Calculated properties

formula & space group & functional & remark & result \\
\hline
LaH$_2$ & P6$_3$mc & r2SCAN+rVV10 & - & total magnetic moment 0.71 μB per formula unit \\
AlGaMg & Pnma & DFT (r2SCAN) & - & magnetic moment 0.00 μB/formula unit \\
FeCuLu$_2$O$_5$ & R3m & r2SCANh & - & magnetic moment 0.00 μB/formula unit \\
GaMnCrW & F-43m & DFT (r2SCAN) & - & total magnetic moment 2.0 μB per formula unit \\
Sn$_{18}$MgS$_{41}$ & P1 & r2SCAN+rVV10 & - & net magnetic moment 0.00 μB per formula unit \\
BeSiN$_2$ & P-4m2 & hybrid DFT (HSE06) & - & net magnetic moment 0.00 μB/formula unit \\
FrH & Pm-3m & DFT (r2SCAN) & - & net moment per formula unit 0.00 μB \\
Cd$_2$Hg$_2$Lu$_3$Eu & P-4m2 & DFT (PBE) & another spin order may be lower & total magnetization per formula unit 7.08 Bohr magnetons \\
HgPb$_3$F$_8$ & Pm-3m & DFT (r2SCAN) & - & total spin moment 0.00 μB per formula unit \\
YOBr & R-3m & vdW-DF3-opt2 & - & net moment per formula unit 0.00 μB \\
Co$_2$Ti$_2$La & I4/mmm & DFT (r2SCAN) & - & total magnetization per formula unit 0.00 Bohr magnetons \\
Tc$_4$YSi & Cmcm & r2SCAN+rVV10 & - & total spin moment 0.00 μB per formula unit \\
HgZr$_2$ & I4/mmm & DFT (r2SCAN) & - & magnetic moment 0.00 μB per formula unit \\
Cu$_2$As & P-62m & DFT (r2SCAN) & - & magnetic moment 0.00 μB/formula unit \\
Zr$_2$LuN$_2$ & Immm & DFT (r2SCAN) & - & magnetic moment 0.00 μB per formula unit \\
UO2Br & Cmcm & DFT (LDA) & other calculations of this phase find no net moment & total spin moment 1.0 μB/formula unit \\
MoCeO$_4$Cl & Pc & DFT (r2SCAN) & in its own antiferromagnetic order & total spin moment per formula unit 0.00 μB \\
NiPd$_2$Pt$_2$Co$_3$ & P-4m2 & revTPSS & another spin order may be lower & total magnetic moment per formula unit 8.22 μB \\
LuTl$_2$CsF$_6$ & R3 & DFT (r2SCAN) & - & total magnetic moment 0.00 μB per formula unit \\
Mg$_4$Na & I4/mmm & DFT (r2SCAN) & - & net moment per formula unit 0.00 μB \\
FeHfGe & P-62m & DFT (LDA) & doubtful & total spin moment 0.20 μB/formula unit \\
Zr$_5$Ge$_3$ & P6$_3$/mcm & hybrid DFT (HSE06) & - & total magnetization per formula unit 0.00 Bohr magnetons \\
Au$_5$Mn$_2$Si & Pbam & optB86b-vdW & another spin order may be lower & magnetic moment 8.39 μB per formula unit \\
Li2HgSiO4 & I-42m & DFT (r2SCAN) & - & total spin moment per formula unit 0.00 μB \\